Calculated properties

Y3ScIr4 (#123) / r²SCAN / width of hyperbolic range 0.00 eV / mean interband ε2 from 800 to 2500 nm 48
MgBi2 (#63) / r2SCAN+rVV10 / width of hyperbolic range 0.00 eV / mean interband ε2 from 800 to 2500 nm 42